Computed values

HSE06+D3 gives FeV2O4 in Fd-3m a cell volume V of 588.6 Å³ and a number of formula units Z of 8.